crystal, symmetry, method, result
rutile VO2, -, r²SCAN, G-modulus 121 GPa; Young's modulus 312 GPa
Zr2V3Cr, "R-3m, no. 166", GGA-PBEsol, frequency of the lowest Γ-point optical mode (negative values denote imaginary frequencies) 164.7 cm-1